| Formula | Space group | Case | Functional | Main component Vzz of the aluminum EFG tensor [10²¹ V/m²] | EFG asymmetry parameter η at Al | NQCC of ²⁷Al [MHz] | Highest nuclear quadrupole resonance frequency of ²⁷Al [MHz] |
|---|---|---|---|---|---|---|---|
| Lu3Al | P-62m | element: Al | DFT-PBE | 2.81 | 0.00 | 9.97 | 2.99 |